According to DFT (r2SCAN), YNi2Al5 in Immm has a unit cell volume of 258.2 Å³, a number of atoms in the cell of 16 and a volume per atom of 16.14 Å³. At the DFT (r2SCAN) level, Sn2GeSi2 in Imm2 shows a volume of the unit cell of 522.3 Å³, a number of formula units Z of 4 and a volume per atom of 26.12 Å³. According to PET-OMAD-S (machine-learned potential), ordered Hf0.75Ti0.25RhSi in Cm has a unit cell volume (48 atoms) of 724.3 Å³. According to optB86b-vdW, TlAuSe2 in P4/mbm has a unit cell volume of 214.4 Å³ and a number of atoms in the cell of 8. According to r²SCAN+U, TiV2O4 in Fd-3m has a volume of the unit cell (Z = 8) of 618.8 Å³ and a volume per atom of 11.05 Å³. According to r²SCAN+rVV10, C21H13ClO in P-1 has a unit cell volume (Z = 2) of 715.7 Å³. According to DFT (PBE), Ni in I4/mmm has a unit cell volume (2 atoms) of 21.67 Å³. At the DFT (PBEsol) level, Ag2Te2S in C2/m shows a unit cell volume of 521.7 Å³ and a number of atoms in the cell of 20. According to DFT (r2SCAN), MgAl6SiAs8 in Pmn2_1 has a conventional cell volume of 735.4 Å³ and a number of formula units Z of 2. According to OFR2, PtS in P42/mmc has a volume of the unit cell of 74.00 Å³ and a number of atoms in the cell of 4. According to r²SCAN+rVV10, HfSTe in P6_3mc has a conventional cell volume of 160.5 Å³, a number of formula units Z of 2 and a volume per atom of 26.75 Å³. According to DFT-LDA, Pb5S2Se3 in R3m has a unit cell volume (hexagonal axes) of 1011 Å³, a number of formula units Z of 3 and a volume per atom of 33.70 Å³.